First-principles data

Task: estimate the r2SCAN+rVV10 result for Cs₂LiTiSb₂ (space group Ibam).
Answer: electron effective mass m_e* along the c direction 0.47 m_e, effective electron mass in the b direction 4.1 m_e and electron mass parallel to the a-axis 5.6 m_e

Task: estimate the r2SCAN+rVV10 result for Bi₄HgS₇ (space group Cm).
Answer: effective electron mass in the b direction 0.16 m_e, effective mass of electrons at an angle of 4° to the crystallographic a axis 0.25 m_e and m_e* (4° from c*) 3.2 m_e